Computed values

According to r²SCAN+rVV10, rhombohedral Ba3S2 (R-3m) has an interstitial electron count per f.u. of 0.29.